DFT results

WPd2Pt3 (Cmmm) / DFT-r2SCAN / E_f: -0.20 eV per atom
VPt5 (Cmmm) / MS-B86bl (remark: doubtful: it includes the strain energy of another functional's geometry) / E_f: -0.40 eV per atom
CeNiP₂ (I4̄m2, #119) / DFT-r2SCAN / E_f: -1.17 eV per atom
NiAu₂Cu (Pmmm, #47) / vdW-DF2 / E_f: 0.03 eV per atom
YZrFe4 (F-43m) / DFT-r2SCAN / E_f: -0.08 eV per atom
BaNi4O8 (R-3m) / r2SCAN+U / E_f: -1.25 eV per atom
C₂₆H₁₀N₄S₄ (P1̄, #2) / r2SCAN+D3(BJ) / E_f: 0.13 eV per atom
HfZrFe (C2/m) / DFT-r2SCAN / E_f: 0.02 eV per atom
Sc3Hf2NbN6 (C2/m) / DFT-r2SCAN / E_f: -1.98 eV per atom
Zn₂Mo₃O₈ (P6₃mc, #186) / rVV10 / E_f: -1.97 eV per atom
HfPdCu (P4/nmm, #129) / TM / E_f: -0.48 eV per atom
lithium borocarbide (LiBC) (P6̄m2, #187) / DFT-HSE06 / E_f: -0.42 eV per atom